{"compound": "Mg1 Pb1 Se2", "space_group": "Pmmn", "system": "+1.5% shear strain between [010] and [100]", "method": "r²SCAN+rVV10", "calculated Eg [eV]": 1.22}